DFT results

CsCuNpS₃ (space group Cmcm) | HSE06 | calculated E_g (direct): 2.07 eV
LiNiIrO₄ (space group Imma) | HSE06 | calculated E_g (direct): 0.78 eV
Ba₃In₂(AsO₄)₄ (space group P2₁/c) | HSE06 | calculated E_g (direct): 4.98 eV | calculated fundamental gap including spin–orbit effects: 4.98 eV
Mg3Sb2 (space group P-3m1) | HSE06 | calculated E_g (direct): 1.82 eV | calculated fundamental gap including spin–orbit effects: 0.49 eV | calculated SOC-corrected minimum direct gap: 1.70 eV [lab value: band gap 0.82 eV (α, 298 K)]
CdSeS (space group P2₁3) | HSE06 | calculated E_g (direct): 2.06 eV
FrS2AtO8 (space group C2/m) | HSE06 | calculated E_g (direct): 4.15 eV | calculated fundamental gap including spin–orbit effects: 4.04 eV | calculated SOC-corrected minimum direct gap: 4.23 eV
MgBe₃Se₄ (space group I4̄2m) | HSE06 | calculated E_g (direct): 3.53 eV | calculated fundamental gap including spin–orbit effects: 3.38 eV
NaBiNiO₄ (space group Imma) | HSE06 | calculated E_g (direct): 1.72 eV | calculated fundamental gap including spin–orbit effects: 1.75 eV
BiCd₃GaO₆ (space group R3m) | HSE06 | calculated E_g (direct): 2.40 eV | calculated fundamental gap including spin–orbit effects: 1.04 eV | calculated SOC-corrected minimum direct gap: 2.33 eV
Na₆Si₃OS₈ (space group P2₁/c), structure relaxed at the r²SCAN level | DD-RSH-CAM | calculated E_g (direct): 5.98 eV
Y₆CrO₁₂ (space group R3̄) | HSE06 | calculated E_g (direct): 1.93 eV | calculated fundamental gap including spin–orbit effects: 1.85 eV
anosovite-type Ta₃N₅ | HSE06+D3 | calculated E_g (direct): 2.50 eV | ρ_calc: 10.19 g/cm^3 | decomposition energy ΔE_d (compound minus competing phases): 28 meV per atom [lab value: density 9.85 g/cm³]
NaCoF4 (space group P21/c) | HSE06 | calculated E_g (direct): 4.43 eV
Mn3Cr3O8 (space group C2/m) | HSE06 | calculated E_g (direct): 2.66 eV
K2NiF4-type Sr₂TiO₄ | LAK | calculated E_g (direct): 2.74 eV
Sc₃TiO₆ (space group P1̄) | HSE06 | calculated E_g (direct): 2.38 eV